Simulation summary

Rb3Sc3TiSe8 (R-3m) / r2SCAN+rVV10 shifted to the HSE06 gap / ordinary refractive index at 589 nm: 2.93 / RI at 589 nm (along c): 2.66
In5S12Y3 (P21/m) / r2SCAN+rVV10 / bulk modulus B: 68 GPa
Hf6NbSn2 (P-62m) / DFT-r2SCAN / mean imaginary part of the interband dielectric function from 800 to 2500 nm: 44
Sc3O (P6322) / DFT-r2SCAN / unit-cell edge length a: 5.650 Å / lattice constant c: 5.213 Å / density: 3.477 g/cc / average nearest-neighbor distance: 2.251 Å
K2Nb3O12Pu (R-3m) / DFT-r2SCAN / electron eff. mass (ab plane): 1.8 mₑ / electron effective mass along c: 0.95 mₑ
galena (PbS) (Fm-3m), interstitial Na / a hydrogen-like model (on r2SCAN+rVV10's band mass) (remark: a hydrogen-like estimate) / EC − ED: 0.00 eV / deepest defect transition level, from the nearer of the VBM and CBM: 0.00 eV
Ba2Bi2O5 (P21/c) / DFT-r2SCAN / 2p-projected electron count per O site in the occupied bands: 5.2 / DOS-weighted average of E − E_VBM over occupied O 2p states: -2.02 eV
Ag2Cl4Mn (I-42m) / r2SCAN with spin–orbit coupling / anisotropy constant K: 0.026 MJ/m³ / magnetic anisotropy energy (MAE): 0.029 meV per magnetic atom
CuO6WZn2 (P1) / DFT-r2SCAN / electron mass 6° off the [110] direction: 3.9 mₑ / electron mass 6° off the [1−10] direction: 4.2 mₑ / electron effective mass at 7° from the normal to the ab plane: 30 mₑ
CdCu2S3SeSi (Cm) / strained cells' levels (r2SCAN, without spin-orbit coupling) / CBM deformation potential E_def: 6.0 eV
Zn0.125Cd0.875Se/Zn0.0625Cd0.5625Mg0.375Se on Zn0.25Cd0.75Se(001) / HSE06 with spin–orbit coupling / conduction band discontinuity ΔEc (positive if higher in the second layer): 0.393 eV / valence band discontinuity ΔEv (positive if higher in the first layer): 0.297 eV / calculated band gap of the first layer: 1.44 eV / calculated band gap of the second layer: 2.13 eV
Cu4Se4Ti (I-42m), (001) face, a half layer of Cu termination above 2 Se / DFT-r2SCAN / outward relaxation of surface Cu atoms relative to the slab center: -0.26 Å
Ag2O3S (P21/c), valence-band holes / HSE06 with spin–orbit coupling / maximum PF/τ at room temperature: 9.8 ×10¹⁰ W/(m K² s) / maximum PF/τ at 600 K: 21 ×10¹⁰ W/(m K² s) / maximum PF/τ at 900 K: 28 ×10¹⁰ W/(m K² s)
CIn2NZr4 (P-3m1) / DFT-r2SCAN / enthalpy of formation: -1.03 eV per atom
C6H18Cl2MnN18O4 (P3) / DFT-HSE06 / calculated energy gap: 5.07 eV
Ir2Al9 (P21/c) / DFT-r2SCAN / average Ir Bader charge: -5.67 e / average Al Bader charge: 1.26 e